First-principles data

We ran r²SCAN+rVV10 with HSE06 band edges on Li_Sr in monoclinic Sr₄SeS₃ (space group C2/m) (4i Wyckoff site with reduced coordinates (0.37, 0, 0.13)) (remark: further charges may be stable) and found that its unpaired-spin count for q = 0 is 1 and its unpaired-spin count for q = -1 is 0.00.